Calculated properties

Compound, Symmetry, Theory, ρ_calc [g cm⁻³], Energy above the lowest-energy combination of other phases [meV atom⁻¹], Atomisation energy per atom [eV per atom], Total density of states (TDOS) at E_F [per eV per atom]
Cd4YBa, P6/mmm, r²SCAN, 6.41, -14, 2.13, 0.67